Calculated properties

LaYPt4Ga4 (space group P4mm) by PET-OMat-S (machine-learned potential) → unit cell volume (Z = 1) 192.7 Å³
BaO3 (space group Aea2) by r²SCAN → unit cell volume (Z = 4) 268.2 Å³, volume per atom 16.76 Å³
SnO2 (space group Fd-3m) by PBEsol+U → unit cell volume (Z = 8) 695.5 Å³, volume per atom 28.98 Å³
BaFe2P4 (space group I4/mmm) by r²SCAN → unit cell volume 249.2 Å³, number of atoms in the cell 14
Ti3Mo3Al2C4 (space group P3m1) by r²SCAN → unit cell volume (12 atoms) 148.8 Å³
RaCaScSbO6 (space group F-43m) by PET-MAD-S 1.6 (machine-learned potential) → unit cell volume (Z = 4) 545.5 Å³
B3As2Sb (space group I-4m2) by PBEsol → unit cell volume 180.1 Å³, number of atoms in the cell 12
Pb4HfZrSn2O12 (space group Amm2) by PBEsol → unit cell volume 559.0 Å³, number of formula units Z 2, volume per atom 13.97 Å³
InVC2 (space group R3m) by PET-OMat-S (machine-learned potential) → unit cell volume (hexagonal axes, Z = 3) 169.4 Å³
AgInMo2O8 (space group C2) by r²SCAN → unit cell volume (72 atoms) 941.8 Å³
DyAgSb2 (space group P4/nmm) by PBE → unit cell volume (8 atoms) 196.6 Å³
InGa4Bi5 (space group I-4m2) by optB88-vdW → unit cell volume 709.0 Å³, number of formula units Z 2